Calculated properties

| Compound | Space group | Case | Method | Remark | Result | observed |
|---|---|---|---|---|---|---|
| RuBi2O6 | C2/m | - | PBEsol+DMFT | - | largest persistent d-electron local moment in the paramagnet 0.259 Bohr magnetons; max. d-shell μ_inst 1.678 Bohr magnetons | - |
| Ti | R-3m | - | r2SCAN | - | mean Ti Bader volume 17.2 Å³ | - |
| SrCaS2 | R-3m | - | PBEsol | - | compression modulus 57 GPa | - |
| Rb2PtH4 | P42/mnm | conduction electrons | r2SCAN with spin–orbit coupling | - | Seebeck coefficient (1e+18 cm⁻³ doping, 900 K) -757 μV K⁻¹; Seebeck coefficient (1e+19 cm⁻³ doping, 900 K) -559 μV K⁻¹; Seebeck coefficient (1e+20 cm⁻³ doping, 900 K) -362 μV K⁻¹; Seebeck coefficient (1e+21 cm⁻³ doping, 900 K) -170 μV K⁻¹ | - |
| Li5HF4 | R-3m | - | r2SCAN | - | ΔE_hull 7 meV per atom; cohesion energy 4.00 eV atom⁻¹; ρ_calc 2.32 g/cm³ | - |
| CsCuBr2 | P4/nmm | - | PBEsol | - | mean atomic volume 30 Å³ per atom | - |
| wurtzite ZnS | P63mc | - | DD-RSH-CAM | - | calculated bandgap energy 4.1 eV | band gap 3.91 eV (2H, 2 K, gap at Gamma) |
| Cu2InBSe4 | I-4 | - | r2SCAN with spin–orbit coupling | The undoped crystal's own electrons and holes change the coefficient by 10 μV/K or more up to 10¹⁸ per cm³ at 900 K, and the second set's often at heavier doping and lower temperature too. Those values hang on the gap, and on giving electrons and holes the same relaxation time. r2SCAN usually makes a gap too narrow. HSE06 gives these bands a gap of 1.63 eV | σ_aa/τ at zero doping and T = 600 K 0.0010 ×10¹⁸ per Ω m s; σ_aa/τ at zero doping and T = 900 K 0.037 ×10¹⁸ per Ω m s; intrinsic c-axis conductivity normalised by the relaxation time τ at 600 K 0.00088 ×10¹⁸ per Ω m s; intrinsic c-axis conductivity normalised by the relaxation time τ at 900 K 0.032 ×10¹⁸ per Ω m s | - |
| Hg2GeBi4 | P-42m | - | r2SCAN+rVV10 | - | formation enthalpy 0.2 eV atom⁻¹ | - |
| Ba(PF6)F | P-1 | Cl-on-F substitution, 2i position, fractional coordinates 0.28, 0.59, 0.59 | HSE06 | - | (+1/+2) thermodynamic transition level above the valence band edge 1.59 eV; (+1/+2) thermodynamic transition level below the conduction band edge 7.10 eV; (0/+1) thermodynamic transition level above the valence band edge 1.73 eV; donor ionization energy (0/+1) 6.95 eV | - |
| MgPb4SSe4 | I4/m | under biaxial strain of +0.5% in the (001) plane | r2SCAN | - | electron effective mass m* 0.22 mₑ | - |
| NiIrS4 | P21/c | - | r2SCAN | - | PDOS(E_F) of nickel 3d orbitals per eV per atom of Ni 0.38; PDOS(E_F) of iridium 5d orbitals per eV per atom of Ir 0.11; PDOS(E_F) of sulfur 3p orbitals per eV per atom of S 0.10 | - |
| Ti2RhAuAl2 | P-6m2 | - | r2SCAN | - | ω_p 2.98 eV; rms Fermi velocity ⟨v_F²⟩^(1/2) 3.31 ×10⁵ m/s; product of resistivity and mean free path 20.2 ×10⁻¹⁶ Ω m²; lowest Drude plasma frequency 2.47 eV; highest plasma frequency ω_p in any direction 3.20 eV; resistivity–mean free path product along the best axis 18.9 ×10⁻¹⁶ Ω m² | - |
| NbVMo4 | P4/mmm | - | r2SCAN | - | PDOS(E_F) of niobium 4d orbitals per eV per atom of Nb 0.38; PDOS(E_F) of vanadium 3d orbitals per eV per atom of V 0.56; PDOS(E_F) of molybdenum 4d orbitals per eV per atom of Mo 0.33 | - |
| In7AlP8 | F-43m | - | G0W0@r2SCAN | - | quasi-particle gap from single-shot GW 1.75 eV | - |
| zinc-blende GaSb | F-43m | Sb vacancy | HSE06 | v_Sb can rearrange into a lower defect | metastable (0/+1) thermodynamic transition level above the valence band edge 0.51 eV; metastable donor ionization energy (0/+1) 0.25 eV | - |